DFT results

At the r²SCAN level, ScZr3C2Te2 in P3m1 shows a principal EFG component V_zz at the Sc site of 1.04 ×10²¹ V/m², an EFG asymmetry parameter η at the Sc site of 0.00, a Sc NQCC (absolute value) of 5.51 MHz and a highest Sc NQR frequency of 1.18 MHz. According to r²SCAN, Ca5Bi in Cmmm has a principal EFG component V_zz at the Bi site of -17.8 ×10²¹ V/m², an EFG asymmetry parameter η at the Bi site of 0.27, a Bi NQCC (absolute value) of 182 MHz and a highest Bi NQR frequency of 30.1 MHz. At the r²SCAN level, Ba2Zn3 in R-3m shows a principal EFG component V_zz at the Ba site of -1.36 ×10²¹ V/m², an EFG asymmetry parameter η at the Ba site of 0.00, a Ba NQCC (absolute value) of 7.75 MHz and a highest Ba NQR frequency of 3.87 MHz. According to r²SCAN, Sc3HfP4 in Cmmm has a principal EFG component V_zz at the Hf site of 2.11 ×10²¹ V/m², an EFG asymmetry parameter η at the Hf site of 0.73, a Hf NQCC (absolute value) of 172 MHz and a highest Hf NQR frequency of 34.8 MHz. According to r²SCAN+rVV10, Ba2AsBr in R-3m has a principal EFG component V_zz at the Ba site of 4.37 ×10²¹ V/m², an EFG asymmetry parameter η at the Ba site of 0.00, a Ba NQCC (absolute value) of 24.9 MHz, a highest Ba NQR frequency of 12.5 MHz, a principal EFG component V_zz at the As site of 3.26 ×10²¹ V/m² and an EFG asymmetry parameter η at the As site of 0.00. At the r²SCAN level, Tl2CrTi2S6 in P-1 shows a principal EFG component V_zz at the Ti site of 1.74 ×10²¹ V/m², an EFG asymmetry parameter η at the Ti site of 0.88, a Ti NQCC (absolute value) of 10.4 MHz and a highest Ti NQR frequency of 2.04 MHz. According to r²SCAN, Pb2(CO3)F2 in Pbcn has a principal EFG component V_zz at the Pb site of -8.40 ×10²¹ V/m², an EFG asymmetry parameter η at the Pb site of 0.90, a principal EFG component V_zz at the C site of 2.89 ×10²¹ V/m², an EFG asymmetry parameter η at the C site of 0.09, a principal EFG component V_zz at the F site of 2.23 ×10²¹ V/m² and an EFG asymmetry parameter η at the F site of 0.72. At the r²SCAN+U level, Cs2Fe(CO3)2 in C2/m shows a principal EFG component V_zz at the C site of 2.79 ×10²¹ V/m² and an EFG asymmetry parameter η at the C site of 0.10. At the r²SCAN level, zirconium(IV) fluoride in P21/c shows a principal EFG component V_zz at the Zr site of 2.49 ×10²¹ V/m², an EFG asymmetry parameter η at the Zr site of 0.94, a Zr NQCC (absolute value) of 10.6 MHz and a highest Zr NQR frequency of 2.84 MHz. According to r²SCAN, Ag2Sc2PuS6 in C2/m has a principal EFG component V_zz at the Ag site of -9.77 ×10²¹ V/m², an EFG asymmetry parameter η at the Ag site of 0.51, a principal EFG component V_zz at the Sc site of 1.05 ×10²¹ V/m², an EFG asymmetry parameter η at the Sc site of 0.44, a Sc NQCC (absolute value) of 5.58 MHz and a highest Sc NQR frequency of 1.17 MHz. According to r²SCAN, CaAg2TiF8 in P2/m has a principal EFG component V_zz at the Ag site of 7.63 ×10²¹ V/m², an EFG asymmetry parameter η at the Ag site of 0.26, a principal EFG component V_zz at the Ca site of -6.25 ×10²¹ V/m², an EFG asymmetry parameter η at the Ca site of 0.78, a Ca NQCC (absolute value) of 6.17 MHz and a highest Ca NQR frequency of 1.24 MHz. At the r²SCAN level, FeRuRh2Ir4 in P4/mmm shows a principal EFG component V_zz at the Fe site of -0.24 ×10²¹ V/m². At the r²SCAN+rVV10 level, CaLaN in P3m1 shows a principal EFG component V_zz at the Ca site of -1.83 ×10²¹ V/m², an EFG asymmetry parameter η at the Ca site of 0.00, a Ca NQCC (absolute value) of 1.81 MHz, a highest Ca NQR frequency of 0.388 MHz, a principal EFG component V_zz at the La site of -14.9 ×10²¹ V/m² and an EFG asymmetry parameter η at the La site of 0.00. According to r²SCAN+U, K3La2CeO6 in C2/m has a principal EFG component V_zz at the La site of 18.6 ×10²¹ V/m², an EFG asymmetry parameter η at the La site of 0.00, a La NQCC (absolute value) of 92.8 MHz and a highest La NQR frequency of 19.9 MHz. According to r²SCAN, CsTaNiS3 in P21/m has a principal EFG component V_zz at the Cs site of -12.2 ×10²¹ V/m², an EFG asymmetry parameter η at the Cs site of 0.32, a Cs NQCC (absolute value) of 1.01 MHz, a highest Cs NQR frequency of 0.215 MHz, a principal EFG component V_zz at the Ni site of 2.32 ×10²¹ V/m² and an EFG asymmetry parameter η at the Ni site of 0.51. At the r²SCAN level, Ti6CuSe2 in P-62m shows a principal EFG component V_zz at the Cu site of -1.07 ×10²¹ V/m², an EFG asymmetry parameter η at the Cu site of 0.00, a Cu NQCC (absolute value) of 5.68 MHz, a highest Cu NQR frequency of 2.84 MHz, a principal EFG component V_zz at the Se site of -1.64 ×10²¹ V/m² and an EFG asymmetry parameter η at the Se site of 0.00.